Calculated properties

| formula | symmetry | case | theory | remark | result |
|---|---|---|---|---|---|
| orthorhombic Na3VOS3 | Cmc2_1 | conduction electrons | r2SCAN with spin–orbit coupling | The electrons are so heavy that they may hop rather than move in bands, which the calculation assumes | absolute Seebeck coefficient S(T = 600 K) at doping level N = 1e+18 cm⁻³ -786 μV/K; absolute Seebeck coefficient S(T = 600 K) at doping level N = 1e+19 cm⁻³ -588 μV/K; absolute Seebeck coefficient S(T = 600 K) at doping level N = 1e+20 cm⁻³ -390 μV/K; absolute Seebeck coefficient S(T = 600 K) at doping level N = 1e+21 cm⁻³ -190 μV/K |
| rhombohedral Al6Ge5 | R-3c | conduction electrons | r2SCAN with spin–orbit coupling | The undoped crystal's own electrons and holes change the coefficient by 10 μV/K or more up to 10¹⁸ per cm³ at 600 K and up to 10¹⁹ at 900 K, and the second set's often at heavier doping and lower temperature too. Those values hang on the gap, and on giving electrons and holes the same relaxation time. r2SCAN usually makes a gap too narrow. HSE06 gives these bands a gap of 0.78 eV | absolute Seebeck coefficient S(T = 600 K) at doping level N = 1e+18 cm⁻³ -618 μV/K; absolute Seebeck coefficient S(T = 600 K) at doping level N = 1e+19 cm⁻³ -456 μV/K; absolute Seebeck coefficient S(T = 600 K) at doping level N = 1e+20 cm⁻³ -265 μV/K; absolute Seebeck coefficient S(T = 600 K) at doping level N = 1e+21 cm⁻³ -102 μV/K |
| tetragonal Y2Zr8O19 | P-4m2 | conduction electrons | r2SCAN with spin–orbit coupling | - | absolute Seebeck coefficient S(T = 600 K) at doping level N = 1e+18 cm⁻³ -504 μV/K; absolute Seebeck coefficient S(T = 600 K) at doping level N = 1e+19 cm⁻³ -306 μV/K; absolute Seebeck coefficient S(T = 600 K) at doping level N = 1e+20 cm⁻³ -118 μV/K |
| orthorhombic Y2Ti2O7 | Cmc2_1 | conduction electrons | HSE06 with spin–orbit coupling | - | absolute Seebeck coefficient S(T = 600 K) at doping level N = 1e+18 cm⁻³ -764 μV/K; absolute Seebeck coefficient S(T = 600 K) at doping level N = 1e+19 cm⁻³ -566 μV/K; absolute Seebeck coefficient S(T = 600 K) at doping level N = 1e+20 cm⁻³ -367 μV/K; absolute Seebeck coefficient S(T = 600 K) at doping level N = 1e+21 cm⁻³ -164 μV/K |
| trigonal SrHfTeO6 | P-31c | p-type transport | HSE06 with spin–orbit coupling | - | absolute Seebeck coefficient S(T = 600 K) at doping level N = 1e+18 cm⁻³ 795 μV/K; absolute Seebeck coefficient S(T = 600 K) at doping level N = 1e+19 cm⁻³ 596 μV/K; absolute Seebeck coefficient S(T = 600 K) at doping level N = 1e+20 cm⁻³ 398 μV/K; absolute Seebeck coefficient S(T = 600 K) at doping level N = 1e+21 cm⁻³ 204 μV/K |
| tetragonal Ba4YCuW2O12 | P4/mmm | conduction electrons | HSE06 with spin–orbit coupling | - | absolute Seebeck coefficient S(T = 600 K) at doping level N = 1e+18 cm⁻³ -579 μV/K; absolute Seebeck coefficient S(T = 600 K) at doping level N = 1e+19 cm⁻³ -381 μV/K; absolute Seebeck coefficient S(T = 600 K) at doping level N = 1e+20 cm⁻³ -184 μV/K; absolute Seebeck coefficient S(T = 600 K) at doping level N = 1e+21 cm⁻³ -36 μV/K |
| Hg2CdTe3 | Cc | electrons | HSE06 with spin–orbit coupling | - | absolute Seebeck coefficient S(T = 600 K) at doping level N = 1e+18 cm⁻³ -144 μV/K; absolute Seebeck coefficient S(T = 600 K) at doping level N = 1e+19 cm⁻³ -71 μV/K |
| orthorhombic CdSeO4 | Pmn2_1 | p-type transport | r2SCAN with spin–orbit coupling | - | absolute Seebeck coefficient S(T = 600 K) at doping level N = 1e+18 cm⁻³ 872 μV/K; absolute Seebeck coefficient S(T = 600 K) at doping level N = 1e+19 cm⁻³ 674 μV/K; absolute Seebeck coefficient S(T = 600 K) at doping level N = 1e+20 cm⁻³ 475 μV/K; absolute Seebeck coefficient S(T = 600 K) at doping level N = 1e+21 cm⁻³ 279 μV/K |
| monoclinic RhTeCl | C2/m | p-type transport | r2SCAN with spin–orbit coupling | The undoped crystal's own electrons and holes change the coefficient by 10 μV/K or more up to 10¹⁸ per cm³ at 600 K and up to 10¹⁹ at 900 K, and the second set's often at heavier doping and lower temperature too. Those values, of which some even have their sign reversed, hang on the gap, and on giving electrons and holes the same relaxation time. r2SCAN usually makes a gap too narrow. HSE06 gives these bands a gap of 1.63 eV | absolute Seebeck coefficient S(T = 600 K) at doping level N = 1e+18 cm⁻³ 705 μV/K; absolute Seebeck coefficient S(T = 600 K) at doping level N = 1e+19 cm⁻³ 520 μV/K; absolute Seebeck coefficient S(T = 600 K) at doping level N = 1e+20 cm⁻³ 324 μV/K; absolute Seebeck coefficient S(T = 600 K) at doping level N = 1e+21 cm⁻³ 140 μV/K |
| rhombohedral Y3Ag3SnS8 | R-3m | conduction electrons | r2SCAN with spin–orbit coupling | The undoped crystal's own electrons and holes change the coefficient by 10 μV/K or more up to 10¹⁹ per cm³ at 600 K and up to 10¹⁹ at 900 K, and the second set's often at heavier doping and lower temperature too. Those values hang on the gap, and on giving electrons and holes the same relaxation time. r2SCAN usually makes a gap too narrow. HSE06 gives these bands a gap of 1.05 eV | absolute Seebeck coefficient S(T = 600 K) at doping level N = 1e+18 cm⁻³ -206 μV/K; absolute Seebeck coefficient S(T = 600 K) at doping level N = 1e+19 cm⁻³ -331 μV/K; absolute Seebeck coefficient S(T = 600 K) at doping level N = 1e+20 cm⁻³ -164 μV/K; absolute Seebeck coefficient S(T = 600 K) at doping level N = 1e+21 cm⁻³ -30 μV/K |